Calculated properties

At the PET-OMat-S (machine-learned potential) level, the gold gallium telluride AuGaTe2 [I-42d, tetragonal] shows a cell volume of 500.1 Å³ and a number of atoms in the cell of 16. According to GGA-PBEsol, As4In6PSb [P3m1, trigonal] has a cell volume of 344.7 Å³ and a number of atoms in the cell of 12. According to r2SCAN+rVV10, BaBiCd2GeNa [P2_1/m, monoclinic] has a cell volume (Z = 2) of 331.7 Å³. At the GGA-PBE level, the cesium gold copper chloride CsAuCuCl3 [Ama2, orthorhombic] shows a cell volume (24 atoms) of 766.9 Å³ and a volume per atom of 31.95 Å³. At the r²SCAN level, BaCa2LaIr [P4/mmm] shows a cell volume (5 atoms) of 188.2 Å³ and a volume per atom of 37.65 Å³. According to GGA-PBEsol, AlCsO4Si [Pna2_1, orthorhombic] has a cell volume of 455.6 Å³ and a number of formula units Z of 4. According to GGA-PBEsol, the platinum nickel germanide PtNi7Ge4 [P-3m1, trigonal] has a cell volume of 142.3 Å³ and a number of formula units Z of 1. At the r2SCAN+rVV10 level, Ga5As3S3 [Cm] shows a cell volume (22 atoms) of 488.2 Å³. According to r²SCAN, the lanthanum ruthenium aluminum oxide LaRu2AlO6 [Pmn2_1, orthorhombic] has a cell volume of 219.7 Å³ and a number of formula units Z of 2. At the r2SCAN+rVV10 level, Ba2PF [R-3m] shows a cell volume (hexagonal axes, Z = 3) of 337.7 Å³. At the PET-OMAD-S (machine-learned potential) level, intermetallic W2RuAl [Cmmm, orthorhombic] shows a cell volume of 118.6 Å³ and a number of atoms in the cell of 8. According to GGA-PBE, intermetallic Ni7Cu2Al5 [R-3m, rhombohedral] has a cell volume (hexagonal axes, Z = 3) of 498.1 Å³.